HSE06 run on HfO2 (space group Pca2_1, no. 29), defect pair of scandium incorporated on the hafnium sublattice and lanthanum incorporated on the hafnium sublattice (remark: the host may rearrange around La_Hf–Sc_Hf(+1); the host may rearrange around La_Hf(+1)) finished: binding energy ((La(Hf)-Sc(Hf)) (q = +1) from La(Hf) (q = +1) + Sc(Hf) (q = 0), energy released on pairing) = 1.00 eV
r²SCAN run on baddeleyite (ZrO2), defect pair of gallium incorporated on the zirconium sublattice and calcium incorporated on the zirconium sublattice (remark: a level of Ca_Zr–Ga_Zr may be missing) finished: binding energy ((Ca(Zr)-Ga(Zr)) (q = -3) from Ca(Zr) (q = -2) + Ga(Zr) (q = -1), energy released on pairing) = -0.07 eV